Simulation summary

compound  space group  functional  hull distance [meV/atom]  crystal binding energy relative to isolated atoms [eV/atom]  crystallographic density D_x [g/cm³]  DFT+SOC formation energy [eV/atom]
Rb2 S4 Ta1 Tl1  I-4  r²SCAN+rVV10  89  4.26  4.26  -1.156